Formula; Symmetry; System; Functional; Remark; Result; expt.
Cr3Fe2Co2; Cm; -; DFT-PBEsol; -; formation energy 0.1 eV/atom; -
Sc4InAl; P-6m2; shear strain of +4.5% between the [0001] and [1-100] directions; DFT-r2SCAN; -; lowest optical phonon at the zone centre (negative if imaginary) 80.21 cm⁻¹; -
KNaO6At2; R3; -; DFT-PBEsol; -; electron effective mass 0.28 m_e; -
BaAl2Te4; P4/nbm; bands: hse06, direction: fastest, kelvin: 300, field: 100, length: 50, screening: 0.069; ensemble Monte Carlo (on r2SCAN's valleys corrected by HSE06, with an input set by hand); with an input chosen by hand; "maximum drift velocity of electrons 0.95 10⁷ cm/s; field at which electrons reach 90% of their maximum velocity 65 kV/cm; field at the electrons' peak velocity 91 kV/cm; fall of the electrons' velocity between the field of its maximum and twice that field 22 %; drift velocity of electrons at 100 kV/cm 0.95 10⁷ cm/s; mean energy of electrons at 100 kV/cm 0.250 eV"; -
PrN(100) (Fm-3m)/GeTe(100) (Fm-3m) stack; -; -; r2SCAN+rVV10 with HSE06 band edges; 4f levels left out; "valence offset (film less substrate) -0.96 eV; conduction offset (film less substrate) -0.82 eV"; -
Mn6CuGaN2; Amm2; -; DFT-r2SCAN; -; "shear modulus 73 GPa; Young's modulus 177 GPa"; -
P63/mmc Ru(10-11) on Fm-3m LiCl(100); -; -; r2SCAN+rVV10; -; "shortest distance across 2.67 Å; interface dipole 1.25 eV"; -
Sc2InAlN4; P4mm; -; MACE-MPA-0 (machine-learned potential); -; formation energy -1.1 eV/atom; -
Mg4Ag4Zn3; I4/mmm; -; DFT-r2SCAN; -; states at the Fermi level 0.27 per eV per atom; -
Cu(C4H4N2)(SCN); P2_1; -; DFT-r2SCAN; signs depend on the cell's orientation; "second-harmonic coefficient (d22) -21.7 pm/V; second-harmonic coefficient (d23) 14.5 pm/V; second-harmonic coefficient (d16) 2.25 pm/V; second-harmonic coefficient (d14) 0.68 pm/V"; -
SiCN:H glass (45 at.% Si, 18 at.% C, 21 at.% N and 16 at.% H, density 2.093 g/cm³); -; -; r2SCAN+rVV10; a learned potential made the glass; "harmonic heat capacity (500 K) 1.06 J/(g K); harmonic heat capacity (600 K) 1.13 J/(g K)"; -
YAmN2; R-3m; -; DFT-r2SCAN; -; formation energy -1.6 eV/atom; -
CrTa2O5N; P2_1; -; r2SCAN+U shifted to the HSE06 gap; -; "onset of direct absorption at 1 per μm 3.29 eV; calculated onset above band gap 0.42 eV; onset of direct absorption at 10 per μm 3.69 eV; direct absorption at 589 nm 0.00 per μm; efficiency of an ideal solar cell 0.5 μm thick by direct absorption 2.4 %"; -
KAgO2; C2/c; +1.5% biaxial strain in the (001) plane, other dimensions held; DFT-r2SCAN; -; "lowest optical phonon at the zone centre (negative if imaginary) 94.70 cm⁻¹; mean electronic relative permittivity 3.703; long-wavelength refractive index (mean over directions) 1.924"; -
Imma NiFe2O4(100) [spinel (110)] on Pm-3m BaSnO3(110); -; -; r2SCAN+rVV10 with HSE06 band edges; -; "valence offset (film less substrate) 1.37 eV; conduction offset (film less substrate) 1.30 eV"; -
ZrTi3Ta16N24; P312; -; DFT-r2SCAN; -; magnetic moment 0.0 μB/atom; -
TaW4Mo; P2_1/m; -; r2SCAN-L; -; density of states within about 0.4 eV of the Fermi level 0.410 states/eV per atom; -
La2CuPtO6; C2/m; -; DFT-HSE06; -; sizes of the largest moments within atomic spheres (Cu) 0.74 μB; -
LuYO2(O2); P3m1; -; r2SCAN+rVV10; -; "density 6.93 g/cm³; energy above competing phases 144 meV/atom; cohesive energy 6.53 eV/atom"; -
orthorhombic Cu2GeSe3; -; -; AM05; -; density of states within about 0.2 eV of the Fermi level 0.148 states/eV per atom; -
YSc5N6; C2/m; -; DFT-r2SCAN; without LO-TO splitting; highest zone-center phonon 643 cm-1; -
ZnWO4; P2/c; -; optB86b-vdW; -; formation energy -2.1 eV/atom; formation enthalpy = -1273.8 kJ/mol (monoclinic, 298 K)
LaMg8Ag4; I4/mmm; -; DFT-r2SCAN; -; volume 21 Å³/atom; -
TlDySe2; R-3m; selenium self-interstitial; r2SCAN+rVV10 with HSE06 band edges; "further charges may be stable; 4f levels left out"; "transition level above valence band (0/-1) 0.60 eV; transition level below conduction band (0/-1) 1.10 eV; transition level above valence band (-1/-2) 0.79 eV; transition level below conduction band (-1/-2) 0.91 eV"; -
La2Ru3Ge; R-3m; -; DFT-r2SCAN; -; calculated band gap 0.0 eV; -
Sr2CuAg2; C2/m; -; DFT-r2SCAN; -; resistivity times mean free path along worst axis 26.5 ×10⁻¹⁶ Ω m²; -
MgGa2Te2Se2; P1; -; r2SCAN+rVV10; -; electron effective mass 0.26 m_e; -
Sr6La2Al5Ta3O24; R-3m; -; r2SCAN shifted to the HSE06 gap; -; "refractive index at long wavelengths 1.99; electronic permittivity 3.96; refractive index at 589 nm 2.03; birefringence at long wavelengths 0.007; birefringence at 589 nm 0.008; Abbe number 40"; -
ZrMoSe3Te; P3m1; at a pressure of 1 GPa; rVV10; -; lowest optical phonon at the zone centre (negative if imaginary) 20.76 cm⁻¹; -
Zn2WO4; C2/c; oxygen monovacancy; DFT-HSE06; -; "transition level above valence band (+2/+1) 0.32 eV; transition level below conduction band (+2/+1) 1.55 eV; transition level above valence band (+1/0) 0.97 eV; transition level below conduction band (+1/0) 0.90 eV; transition level above valence band (0/-1) 1.17 eV; transition level below conduction band (0/-1) 0.70 eV"; -
Be2Cm2GeO7; P-42_1m; -; DFT-r2SCAN; -; distance to the next valence band of its spin 0.04 eV; -
Au2HgSiS3Se; Cm; -; PBEsol+D3; -; formation energy -0.2 eV/atom; -